Calculated properties

Al6P2As3Sb (Pmm2) was studied in GGA-PBEsol (remark: doubtful), where its static dielectric constant ε_0 equals 11.7.

PRh4Si3 (Pm) was studied in r²SCAN, where its modulus of rigidity equals 103 GPa, its Young's modulus equals 264 GPa, its Poisson ratio (ν) equals 0.28, its crystal density equals 7.91 g/cm³, its bulk modulus −V(∂P/∂V) equals 201 GPa and its universal anisotropy factor A_U equals 0.38.